DFT results

Task: estimate the optB86b-vdW result for Pt3Se4 in R-3m.
Answer: formation energy -0.3 eV per atom

Task: estimate the HSE06 result for MnPt2Zn8 in Immm (remark: not the ground state; doubtful: it includes the strain energy of another functional's geometry).
Answer: formation energy -0.3 eV per atom

Task: estimate the r²SCAN+rVV10 result for C14H11N2O11Tb in P-1.
Answer: formation energy -0.8 eV per atom

Task: estimate the LDA result for Zr2Co2Al in P4/mbm (remark: doubtful: it includes the strain energy of another functional's geometry).
Answer: formation energy -0.5 eV per atom